compound & space group & system & theory & result \\
\hline
Si0.3125Ge0.6875/Si0.8125Ge0.1875 on Si0.75Ge0.25(001) & - & - & HSE06 + spin-orbit coupling & conduction band lineup (Si₀.₈₁₂₅Ge₀.₁₈₇₅ measured from Si₀.₃₁₂₅Ge₀.₆₈₇₅) -0.257 eV; valence band lineup (Si₀.₃₁₂₅Ge₀.₆₈₇₅ measured from Si₀.₈₁₂₅Ge₀.₁₈₇₅) 0.494 eV; calculated energy gap of Si₀.₃₁₂₅Ge₀.₆₈₇₅ 0.771 eV; calculated energy gap of Si₀.₈₁₂₅Ge₀.₁₈₇₅ 1.01 eV \\
AgCuAl2S4 & I-42m & interstitial H, in the growth that favours it most & r²SCAN with HSE06 band edges & defect formation energy at the valence band maximum (q = +1) 0.76 eV; defect formation energy at the valence band maximum (q = -1) 3.19 eV \\
ordered Ga₀.₂Al₀.₈Sb & Imm2, no. 44 & - & r²SCAN+rVV10 and r²SCAN & largest thickness-shear coupling k² 0.3 %; maximum clamped-film piezoelectric constant e31,f 0.11 C/m2; highest figure of merit for piezoelectric energy harvesting 0.1 GPa \\
CdAlBO₄ & I4̄, no. 82 & - & r²SCAN & ab-plane effective electron mass 0.45 m_0; conduction-band effective mass along c 0.46 m_0 \\